Simulation summary

| Compound | Symmetry | System | Functional | Remark | Result |
|---|---|---|---|---|---|
| CuZr6O (1-12) surface | P-1 | top layer Zr, then Zr4CuO | r2SCAN | - | average surface stress (f_xx + f_yy)/2 (positive in tension) 1.9 N/m |
| NaHgSbO4 | I-4 | - | MACE-MPA-0 (machine-learned potential) | doubtful: it relaxed to a cell whose proportions differ from the given one's by over 8% | lowest optical-branch frequency at the BZ center (negative for an imaginary mode) 45.88 cm^-1 |
| InTl3K2I6 | C2/m | - | r2SCAN+rVV10 | - | distance between the nearest indium and iodine atoms 3.47 angstrom; distance between the nearest potassium and iodine atoms 3.47 angstrom; distance between the nearest thallium and iodine atoms 3.49 angstrom |
| SnHPO3 | Cc | at T = 300 K | r2SCAN+rVV10 | - | frequency below which phonons contribute 50% of κ_L in 100 nm grains 43 cm^-1; frequency below which phonons contribute 90% of κ_L in 100 nm grains 133 cm^-1 |
| Pb2PtO4 | P42/mbc | - | r2SCAN | - | largest principal value of the r2SCAN BTE lattice thermal conductivity tensor at room temperature 3.83 W m⁻¹ K⁻¹ |
| GaMnTi2 | P4/mmm | - | r2SCAN | - | Ti 3d PDOS at E_F (states/eV/Ti atom) 0.45; Mn 3d PDOS at E_F (states/eV/Mn atom) 0.15; Ga 4s PDOS at E_F (states/eV/Ga atom) 0.004; Ga 4p PDOS at E_F (states/eV/Ga atom) 0.042 |
| VCsH2Br8 | P-1 | - | r2SCAN+rVV10 | - | Br 4p orbital occupancy per atom 5.3; occupied Br 4p band center relative to the valence band maximum -1.76 eV |
| VCrF5 | C2/c | - | r2SCAN+U | - | C11 226 GPa; C12 12.5 GPa; C13 61.6 GPa; C22 162 GPa; C23 57.6 GPa; C33 118 GPa |